vdW-DF-cx predicts that Ge2Si (I-4m2) has a conventional cell volume (12 atoms) of 271.4 Å³ and a volume per atom of 22.62 Å³. r2SCAN predicts that Sc4Ga3Sn (Imm2) has a conventional cell volume of 334.2 Å³ and a number of formula units Z of 2. r²SCAN+rVV10 predicts that rhombohedral AlPdO2 (No. 166) has a unit cell volume (hexagonal axes) of 123.3 Å³ and a number of formula units Z of 3. PET-MAD-S 1.6+D3(BJ) (machine-learned potential) predicts that rhombohedral YNaSeTe (No. 160) has a volume of the unit cell (hexagonal axes) of 332.2 Å³ and a number of atoms in the cell of 12.